Calculated properties

Q: What does r²SCAN+rVV10 give for C$_{15}$H$_{14}$FNO$_2$ (C2)?
A: The energy above hull is 245 meV/atom, the cohesive energy is 5.02 eV/atom and the density is 1.43 g/cm³.